Simulation summary

Task: estimate the r²SCAN+rVV10 result for Ce2CsSe5 (Cmcm).
Answer: spin polarization of the current 89 %

Q: What does DFT-r2SCAN give for LaRhPO (P4/nmm)?
A: The spin polarization of the current is 24 %.

Task: estimate the r²SCAN+rVV10 result for Rb2U2NpS6 (C2/m).
Answer: spin polarization of the current 100 %

Task: estimate the r²SCAN+rVV10 result for Cs2Ce2CrSe6 (C2/m).
Answer: spin polarization of the current 100 %

Q: What does DFT-r2SCAN give for Ti4CaS8 (C2/m)?
A: The spin polarization of the current is 2 %.

Q: What does DFT-r2SCAN give for Rb3Na2GaF9 (P-3m1)?
A: The spin polarization of the current is -100 %.

Q: What does r²SCAN+rVV10 give for NpPtCsS3 (Cmcm)?
A: The spin polarization of the current is 21 %.

Q: What does r²SCAN+rVV10 give for Na4LiCe3Se8 (R-3m)?
A: The spin polarization of the current is 100 %.